Calculated properties

formula; symmetry; method; σ_abs/V for a small spherical nanoparticle in water at λ = 400–700 nm [μm²/μm³]; σ_abs/V for a small spherical nanoparticle in water at λ = 700–1350 nm [μm²/μm³]
hexagonal Mn3Fe3Ge2; P-6m2; r2SCAN; 15; 4.8
monoclinic Sr2YScS4; P2/m; r2SCAN; 16; 31
tetragonal Mg5RhIn2; I4/mmm; r2SCAN; 13; 2.6
tetragonal DyRh4B4; P42/nmc; r2SCAN; 14; 5.1
tetragonal Sr2Zn4InAl3; P-4m2; r2SCAN; 14; 7.6
orthorhombic V2Mo; Fmmm; r2SCAN; 11; 4.2
monoclinic Sr3CuAu; C2/m; r2SCAN; 54; 6.7
rhombohedral ScZrAs2; R-3m; r2SCAN; 13; 12
tetragonal Ba2Pd4Zn3Sn; P-4m2; r2SCAN; 29; 5.4
Y2SnN; R-3m; r2SCAN; 20; 5.9
Zr2Fe2Rh2GaAl; P-4m2; r2SCAN; 10; 5.8
monoclinic Ca4Rh3C5; C2/m; r2SCAN; 20; 6.2
orthorhombic MnFe2Sn3; Cmmm; r2SCAN; 19; 6.0
VRh4Zn3; R-3m; r2SCAN; 8.6; 3.4
orthorhombic YNiIn; Pnma; r2SCAN; 18; 5.4
cubic NbNiRhIn; F-43m; r2SCAN; 8.9; 3.5
orthorhombic Sr3Zn2Ga9; Immm; r2SCAN; 12; 4.7
tetragonal ZrV2B2; I4/mmm; r2SCAN; 12; 5.9
monoclinic ordered Ba0.5Sr0.5Mg; Cm; r2SCAN; 33; 6.6
hexagonal AgAuZn; P63/mmc; r2SCAN; 25; 1.5
GdPa2O6; Immm; r2SCAN; 0.77; 6.4
monoclinic Mg2ZrTa3N6; C2/m; r2SCAN; 27; 6.0
tetragonal Ce2Ni2In; P4/mbm; r2SCAN; 13; 4.7
NbVCu2Si4; P4mm; r2SCAN; 9.3; 2.9